{"formula": "tetragonal Ba4CdTe5", "sg": "I4/mmm", "xc": "hybrid DFT (HSE06)", "computed VBM–CBM gap [eV]": 1.34}
{"formula": "tetragonal CaGeO", "sg": "P4/nmm", "case": "in the CaGeN lattice", "xc": "HISS", "computed VBM–CBM gap [eV]": 0.00}
{"formula": "SrVO3", "sg": "Cmcm", "xc": "hybrid DFT (HSE06)", "computed VBM–CBM gap [eV]": 3.48}
{"formula": "rhombohedral SrRuGa2", "sg": "R-3m", "xc": "DFT (r2SCAN)", "computed VBM–CBM gap [eV]": 0.00}
{"formula": "benitoite-type KCaP3O9", "xc": "DFT (r2SCAN)", "computed VBM–CBM gap [eV]": 5.86}
{"formula": "trigonal RbPdScCl6", "sg": "P312", "xc": "hybrid DFT (HSE06)", "computed VBM–CBM gap [eV]": 2.65}
{"formula": "monoclinic InGaSTe2", "sg": "Cc", "xc": "MN12-SX", "computed VBM–CBM gap [eV]": 1.89}
{"formula": "triclinic C10H9Cl2NO3", "sg": "P-1", "xc": "hybrid DFT (HSE06)", "computed VBM–CBM gap [eV]": 4.81}
{"formula": "Li5ReO6", "sg": "C2/m", "xc": "hybrid DFT (HSE06)", "computed VBM–CBM gap [eV]": 3.62}
{"formula": "trigonal KPt(PO4)2", "sg": "P-3", "xc": "hybrid DFT (HSE06)", "computed VBM–CBM gap [eV]": 0.09}
{"formula": "Ba6Pt2S", "sg": "R-3", "xc": "hybrid DFT (HSE06)", "computed VBM–CBM gap [eV]": 0.00}
{"formula": "monoclinic V4Cr2C3S3", "sg": "C2/c", "xc": "hybrid DFT (HSE06)", "computed VBM–CBM gap [eV]": 1.20}
{"formula": "monoclinic Ag2CdCl4", "sg": "C2/m", "xc": "hybrid DFT (HSE06)", "computed VBM–CBM gap [eV]": 3.28}
{"formula": "hexagonal Ba2CdSiF2", "sg": "P63/mmc", "xc": "hybrid DFT (HSE06)", "computed VBM–CBM gap [eV]": 0.89}
{"formula": "β-BaV2(P2O7)2", "xc": "hybrid DFT (HSE06)", "computed VBM–CBM gap [eV]": 3.24}
{"formula": "orthorhombic KNb3O8", "sg": "Cmcm", "case": "at the r2SCAN geometry", "xc": "hybrid DFT (HSE06)", "computed VBM–CBM gap [eV]": 4.13, "observed": "optical gap 3.06 eV (solid-state synthesis, photocatalyst powder)"}